Calculations on rhombohedral HfNbFe3Rh (R3m) (element: Fe, hole: whole) with r²SCAN, with a whole hole (remark: may be 1 to 2 eV off in a magnet with no gap) yield a first inflection point of the Fe K-edge with a full core hole of 7117.5 eV, a full-core-hole first-peak position in Fe 1s XAS of 7130.2 eV and an energy of the strongest Fe K-edge peak (full core hole) of 7130.2 eV.